DFT results

formula; symmetry; method; net magnetisation per formula unit [Bohr magnetons]
YCu2Te3; C2/m; PBEsol; 0.00
Ba3TiS5; I4/mcm; r2SCAN; 0.00